{"formula": "La2Mg12Ag5", "sg": "R-3m, No. 166", "xc": "r2SCAN", "energy above hull (E_hull) [meV/atom]": 28, "cohesive energy Ec [eV per atom]": 2.41, "total DOS at the Fermi energy [per eV per atom]": 0.53, "unrenormalized Sommerfeld coefficient γ0 [mJ/(mol K²)]": 23.9, "ρ_calc [g/cm3]": 4.35}
{"formula": "Lu2Si2O7", "sg": "P21/c, No. 14", "xc": "r2SCAN", "vibrational entropy at 50 K [J/(mol K)]": 14, "vibrational entropy at 100 K [J/(mol K)]": 51, "vibrational entropy at 200 K [J/(mol K)]": 126, "vibrational entropy at 298 K [J/(mol K)]": 194, "vibrational entropy at 600 K [J/(mol K)]": 345, "vibrational entropy at 1000 K [J/(mol K)]": 475}
{"formula": "Pd3Te8", "sg": "R-3, No. 148", "xc": "PBEsol+DMFT", "γel [mJ/(mol K²)]": 13.41}
{"formula": "rock-salt VC", "sg": "Fm-3m", "xc": "PBEsol+DMFT", "γel [mJ/(mol K²)]": 3.036, "expt.": "Sommerfeld coefficient 3.14 mJ/(mol K²) (nearly stoichiometric, composition closest to 1:1)"}
{"formula": "Ti4CN3", "sg": "Pmmm, No. 47", "xc": "PBEsol", "wavenumber of the lowest-lying optical phonon at the Brillouin zone centre (negative if imaginary) [cm-1]": 184.4, "mean linear expansion coefficient α at 300 K [ppm/K]": 6.435, "Grüneisen γ(300 K)": 1.775, "heat capacity Cp at 300 K [J/(mol K)]": 145.84, "entropy (298.15 K) [J/(mol K)]": 111.84}
{"formula": "FeNiGa2", "sg": "P4/mmm, No. 123", "xc": "r2SCAN", "energy above hull (E_hull) [meV/atom]": 112, "cohesive energy Ec [eV per atom]": 3.95, "total DOS at the Fermi energy [per eV per atom]": 0.44, "unrenormalized Sommerfeld coefficient γ0 [mJ/(mol K²)]": 4.16, "ρ_calc [g/cm3]": 8.47}
{"formula": "TiNiPd3", "sg": "C2/m, No. 12", "xc": "r2SCAN", "energy above hull (E_hull) [meV/atom]": 97, "cohesive energy Ec [eV per atom]": 4.76, "total DOS at the Fermi energy [per eV per atom]": 0.54, "unrenormalized Sommerfeld coefficient γ0 [mJ/(mol K²)]": 6.40, "ρ_calc [g/cm3]": 10.06}
{"formula": "FeSb2", "sg": "I4/mcm, No. 140", "xc": "PBEsol+DMFT", "γel [mJ/(mol K²)]": 21.057}
{"formula": "TiF", "sg": "R-3m, No. 166", "case": "+1% biaxial strain in the (0001) plane", "xc": "PBEsol+DMFT", "γel [mJ/(mol K²)]": 1.142}
{"formula": "Sb8Se3", "sg": "R-3m, No. 166", "xc": "r2SCAN+D4, harmonic", "r2SCAN ratio of the top to the bottom of the first phonon gap (1 if gapless)": 1, "zero-point energy (ZPE) calculated with r2SCAN [meV/atom]": 19.0, "phonon entropy at 298 K calculated with r2SCAN [J/(mol K)]": 504}
{"formula": "Ba5InGa2", "sg": "I4/mcm", "xc": "r2SCAN", "energy above hull (E_hull) [meV/atom]": 16, "cohesive energy Ec [eV per atom]": 2.69, "total DOS at the Fermi energy [per eV per atom]": 1.00, "unrenormalized Sommerfeld coefficient γ0 [mJ/(mol K²)]": 18.96, "ρ_calc [g/cm3]": 4.59}
{"formula": "YCuGa3", "sg": "I-4m2, No. 119", "xc": "r2SCAN", "energy above hull (E_hull) [meV/atom]": 11, "cohesive energy Ec [eV per atom]": 3.84, "total DOS at the Fermi energy [per eV per atom]": 0.19, "unrenormalized Sommerfeld coefficient γ0 [mJ/(mol K²)]": 2.30, "ρ_calc [g/cm3]": 6.86}
{"formula": "W4TiN5", "sg": "P-6m2, No. 187", "xc": "PBEsol+DMFT", "γel [mJ/(mol K²)]": 10.34}
{"formula": "Mg2TiSn", "sg": "P4/mmm, No. 123", "xc": "r2SCAN", "energy above hull (E_hull) [meV/atom]": 41, "cohesive energy Ec [eV per atom]": 3.05, "total DOS at the Fermi energy [per eV per atom]": 0.27, "unrenormalized Sommerfeld coefficient γ0 [mJ/(mol K²)]": 2.56, "ρ_calc [g/cm3]": 4.45, "SOC-corrected formation energy [eV per atom]": -0.205}
{"formula": "CoRhPd2As2", "sg": "P-4m2", "xc": "r2SCAN", "energy above hull (E_hull) [meV/atom]": 25, "cohesive energy Ec [eV per atom]": 4.38, "total DOS at the Fermi energy [per eV per atom]": 0.16, "unrenormalized Sommerfeld coefficient γ0 [mJ/(mol K²)]": 2.28, "ρ_calc [g/cm3]": 9.92}
{"formula": "Ta3Mo2Fe", "sg": "P4/mmm, No. 123", "case": "(110) face, 6.7 Å film", "xc": "PBEsol+DMFT", "γel [mJ/(mol K²)]": 18.768}